{"formula": "β-potassium bismuth sulfide", "case": "antisite bismuth on the sulfur sublattice", "xc": "r²SCAN+rVV10 with HSE06 band edges", "remark": "further charges may be stable", "zero phonon line (electron capture at charge 0) [eV]": 1.10, "relaxation energy (electron capture at charge 0) [eV]": 0.45, "mean phonon energy (electron capture at charge 0) [meV]": 20, "lower bound on the Huang Rhys factor (electron capture at charge 0)": 22.3, "classical barrier to nonradiative capture (electron capture at charge 0) [eV]": 0.24, "emission peak if radiative (electron capture at charge 0) [eV]": 0.65}
{"formula": "2H-BaNiO3", "sg": "P63/mmc", "case": "Co on Ni's site", "xc": "r²SCAN with HSE06 band edges", "zero phonon line (electron capture at charge +1) [eV]": 1.93, "relaxation energy (electron capture at charge +1) [eV]": 0.51, "mean phonon energy (electron capture at charge +1) [meV]": 50, "lower bound on the Huang Rhys factor (electron capture at charge +1)": 10.2, "classical barrier to nonradiative capture (electron capture at charge +1) [eV]": 0.98, "emission peak if radiative (electron capture at charge +1) [eV]": 1.42}
{"formula": "scandium aluminate perovskite", "case": "aluminum-site vacancy", "xc": "r²SCAN with HSE06 band edges", "zero phonon line (electron capture at charge -2) [eV]": 4.95, "relaxation energy (electron capture at charge -2) [eV]": 1.13, "mean phonon energy (electron capture at charge -2) [meV]": 62, "lower bound on the Huang Rhys factor (electron capture at charge -2)": 18.1, "classical barrier to nonradiative capture (electron capture at charge -2) [eV]": 3.26, "emission peak if radiative (electron capture at charge -2) [eV]": 3.83}
{"formula": "ferroelectric orthorhombic hafnia", "case": "nitrogen at an interstitial site", "xc": "HSE06", "remark": "further charges may be stable", "zero phonon line (electron capture at charge 0) [eV]": 3.23, "emission peak if radiative (electron capture at charge 0) [eV]": 2.07}
{"formula": "zircon-type scandium arsenate", "sg": "I4₁/amd", "case": "antisite arsenic on the scandium sublattice", "xc": "r²SCAN with HSE06 band edges", "remark": "further charges may be stable", "zero phonon line (electron capture at charge +1) [eV]": 4.50, "relaxation energy (electron capture at charge +1) [eV]": 0.77, "mean phonon energy (electron capture at charge +1) [meV]": 83, "emission peak if radiative (electron capture at charge +1) [eV]": 3.72}
{"formula": "Ag₆Mo₁₀O₃₃", "sg": "P1̄", "case": "oxygen-site vacancy, atomic position 2i: 0.11, 0.67, 0.02", "xc": "r²SCAN with HSE06 band edges", "remark": "further charges may be stable", "zero phonon line (hole capture at charge +1) [eV]": 2.11, "relaxation energy (hole capture at charge +1) [eV]": 0.62, "mean phonon energy (hole capture at charge +1) [meV]": 65, "classical barrier to nonradiative capture (hole capture at charge +1) [eV]": 0.90, "emission peak if radiative (hole capture at charge +1) [eV]": 1.49, "emission width at 300 K (hole capture at charge +1) [eV]": 0.51}
{"formula": "Zr3SiO8", "sg": "I-42m", "case": "Zr vacancy, site 4d at 0 0.5 0.25", "xc": "r²SCAN with HSE06 band edges", "remark": "further charges may be stable", "zero phonon line (electron capture at charge -1) [eV]": 3.76, "relaxation energy (electron capture at charge -1) [eV]": 3.69, "mean phonon energy (electron capture at charge -1) [meV]": 21, "lower bound on the Huang Rhys factor (electron capture at charge -1)": 175.6, "classical barrier to nonradiative capture (electron capture at charge -1) [eV]": 0.00}
{"formula": "ordered Cd₀.₅Zn₀.₅S", "sg": "P4̄m2", "case": "zinc-site vacancy", "xc": "r²SCAN with HSE06 band edges", "remark": "further charges may be stable", "zero phonon line (electron capture at charge -1) [eV]": 1.38, "relaxation energy (electron capture at charge -1) [eV]": 0.48, "mean phonon energy (electron capture at charge -1) [meV]": 20, "lower bound on the Huang Rhys factor (electron capture at charge -1)": 24.2, "classical barrier to nonradiative capture (electron capture at charge -1) [eV]": 0.42, "emission peak if radiative (electron capture at charge -1) [eV]": 0.90}
{"formula": "wurtz-stannite Li₂CdSiS₄", "case": "cadmium-site vacancy", "xc": "r²SCAN with HSE06 band edges", "remark": "further charges may be stable", "zero phonon line (electron capture at charge -1) [eV]": 2.06, "relaxation energy (electron capture at charge -1) [eV]": 0.51, "mean phonon energy (electron capture at charge -1) [meV]": 52, "lower bound on the Huang Rhys factor (electron capture at charge -1)": 9.7, "classical barrier to nonradiative capture (electron capture at charge -1) [eV]": 1.20, "emission peak if radiative (electron capture at charge -1) [eV]": 1.56}
{"formula": "triclinic CaGe₂O₅", "case": "oxygen-site nitrogen, atomic position 2i: 0.38, 0.23, 0.07", "xc": "r²SCAN with HSE06 band edges", "zero phonon line (electron capture at charge 0) [eV]": 2.61, "relaxation energy (electron capture at charge 0) [eV]": 1.23, "mean phonon energy (electron capture at charge 0) [meV]": 60, "lower bound on the Huang Rhys factor (electron capture at charge 0)": 20.3, "classical barrier to nonradiative capture (electron capture at charge 0) [eV]": 0.39, "emission peak if radiative (electron capture at charge 0) [eV]": 1.38}
{"formula": "PbTi₃O₇", "sg": "P2₁/m", "case": "titanium-site vacancy, reduced coordinates (0.25, 0.25, 0.66), position 2e", "xc": "r²SCAN with HSE06 band edges", "remark": "further charges may be stable", "zero phonon line (electron capture at charge -2) [eV]": 2.28, "relaxation energy (electron capture at charge -2) [eV]": 1.18, "mean phonon energy (electron capture at charge -2) [meV]": 59, "lower bound on the Huang Rhys factor (electron capture at charge -2)": 20.1, "classical barrier to nonradiative capture (electron capture at charge -2) [eV]": 0.26, "emission peak if radiative (electron capture at charge -2) [eV]": 1.10}
{"formula": "scheelite-type calcium molybdate", "case": "calcium-site terbium", "xc": "HSE06", "remark": "further charges may be stable", "zero phonon line (hole capture at charge 0) [eV]": 4.39, "relaxation energy (hole capture at charge 0) [eV]": 1.01, "mean phonon energy (hole capture at charge 0) [meV]": 87, "lower bound on the Huang Rhys factor (hole capture at charge 0)": 11.6, "classical barrier to nonradiative capture (hole capture at charge 0) [eV]": 2.84, "emission peak if radiative (hole capture at charge 0) [eV]": 3.38}
{"formula": "SrCa₄P₈", "sg": "C2/m", "case": "phosphorus-site oxygen, 8j site at (0.22, 0.35, 0.73)", "xc": "r²SCAN with HSE06 band edges", "zero phonon line (electron capture at charge 0) [eV]": 1.00, "relaxation energy (electron capture at charge 0) [eV]": 0.46, "mean phonon energy (electron capture at charge 0) [meV]": 37, "lower bound on the Huang Rhys factor (electron capture at charge 0)": 12.4, "classical barrier to nonradiative capture (electron capture at charge 0) [eV]": 0.16, "emission peak if radiative (electron capture at charge 0) [eV]": 0.54}
{"formula": "P₂N₆H₁₀S", "sg": "P2₁/c", "case": "sulfur-site bromine", "xc": "r²SCAN+rVV10 with HSE06 band edges", "zero phonon line (electron capture at charge 0) [eV]": 2.61, "relaxation energy (electron capture at charge 0) [eV]": 1.49, "mean phonon energy (electron capture at charge 0) [meV]": 81, "classical barrier to nonradiative capture (electron capture at charge 0) [eV]": 0.21, "emission peak if radiative (electron capture at charge 0) [eV]": 1.11, "emission width at 300 K (electron capture at charge 0) [eV]": 0.86}
{"formula": "YGaS₃", "sg": "Ama2", "case": "antisite gallium on the sulfur sublattice, site multiplicity 4, Wyckoff letter b, coordinates 0.25, 0.07, 0.71", "xc": "r²SCAN+rVV10 with HSE06 band edges", "zero phonon line (hole capture at charge +2) [eV]": 1.59, "relaxation energy (hole capture at charge +2) [eV]": 1.49}
{"formula": "LaV₃O₉", "sg": "P2₁/m", "case": "vanadium-site chromium, Wyckoff 4f, x = 0.44, y = 0.57, z = 0.3", "xc": "r²SCAN with HSE06 band edges", "zero phonon line (electron capture at charge +1) [eV]": 2.19, "relaxation energy (electron capture at charge +1) [eV]": 0.85, "mean phonon energy (electron capture at charge +1) [meV]": 76, "lower bound on the Huang Rhys factor (electron capture at charge +1)": 11.2, "classical barrier to nonradiative capture (electron capture at charge +1) [eV]": 0.53, "emission peak if radiative (electron capture at charge +1) [eV]": 1.34}